DFT results

Ca10Al3Ti4Ta3Si10O50 (P-1) by r²SCAN => conduction-band effective mass 2.30 m0
Ca3PbSe4 (P4/mmm) by PBEsol => conduction-band effective mass 0.15 m0
GdYAg2Se4 (Cmm2) by r²SCAN => conduction-band effective mass 0.42 m0
ErMoO4F (P21/c) by r²SCAN => conduction-band effective mass 4.00 m0
Al2TeO6 (P42/mnm) by r²SCAN => conduction-band effective mass 0.48 m0
Zn3SeTe2 (Cc) by TASK => conduction-band effective mass 0.15 m0
C4H7BrINTe2 (Cc) by PBEsol => conduction-band effective mass 1.92 m0
YZnPS (R-3m) by HSE06+D3(BJ) => conduction-band effective mass 0.35 m0
TlCrSnBr6 (P312) by r²SCAN+U+rVV10 => conduction-band effective mass 3.40 m0
Cs3K2TlF6 (C2/m) by r²SCAN => conduction-band effective mass 0.91 m0
C7H10O6 (P21) by r²SCAN+rVV10 => conduction-band effective mass 4.50 m0
LiSr2NH2 (Pnma) by r²SCAN => conduction-band effective mass 2.00 m0
BiCr(PO4)2 (P-3m1) by r²SCAN+U => conduction-band effective mass 3.30 m0
Rb6ICl5 (C2/m) by r²SCAN+rVV10 => conduction-band effective mass 0.42 m0
K3Tb2ErO6 (C2/m) by r²SCAN => conduction-band effective mass 0.67 m0
K2FeIO6 (Fm-3m) by r²SCAN => conduction-band effective mass 0.73 m0